r2SCAN+rVV10 run on amorphous Si0.51Sr0.3Al0.19O1.187N0.278 (remark: a learned potential made the glass) finished: mean Born effective charge of aluminum = 2.65 e, mean Born effective charge of nitrogen = -2.12 e, mean Born effective charge of oxygen = -1.83 e, mean Born effective charge of silicon = 3.02 e, mean Born effective charge of strontium = 2.45 e
r2SCAN+rVV10 run on amorphous 81HfO2-19Ta2O5 (mol%) (remark: a learned potential made the glass) finished: mean Born effective charge of hafnium = 5.14 e, mean Born effective charge of oxygen = -2.48 e, mean Born effective charge of tantalum = 5.86 e
r2SCAN+rVV10 run on amorphous 40.8La2O3-59.2SiO2 (mol%) (remark: a learned potential made the glass) finished: mean Born effective charge of lanthanum = 4.03 e, mean Born effective charge of oxygen = -2.14 e, mean Born effective charge of silicon = 3.17 e
r2SCAN+rVV10 run on amorphous Sb27Ge17Te50Se6 (remark: a learned potential made the glass) finished: mean Born effective charge of germanium = 2.19 e, mean Born effective charge of antimony = 3.02 e, mean Born effective charge of selenium = -2.54 e, mean Born effective charge of tellurium = -2.08 e